Computed values

With PBEsol+DMFT, we obtain for tetragonal W<sub>3</sub>MoNb<sub>12</sub> (I4/mmm) ((001) biaxial strain, ε = -1%) an electronic heat capacity coefficient γ of 44.46 mJ/(mol K²).

Calculations on tetragonal BiIn<sub>9</sub>Mg<sub>2</sub> (P4/mmm) with r2SCAN yield a cohesive energy of 2.29 eV/atom, a states at Fermi level of 0.40 per eV per atom, an unenhanced Sommerfeld coefficient of 11.4 mJ/(mol K²), a density of 6.98 g/cm³ and a formation energy with spin-orbit coupling of -0.018 eV/atom.

Calculations on BaSn4Bi (Immm) with r2SCAN yield an energy above hull of 75 meV/atom, a cohesive energy of 3.19 eV/atom, a states at Fermi level of 0.52 per eV per atom, an unenhanced Sommerfeld coefficient of 7.38 mJ/(mol K²), a density of 7.12 g/cm³ and a formation energy with spin-orbit coupling of -0.302 eV/atom.

With r2SCAN+rVV10, we obtain for a-Al<sub>0.39</sub>Sn<sub>0.32</sub>Zn<sub>0.29</sub>O<sub>1.51</sub> (remark: a learned potential made the glass) a vibrational entropy at 300 K of 2.18 k_B per atom and a zero-point energy of 74.9 meV/atom.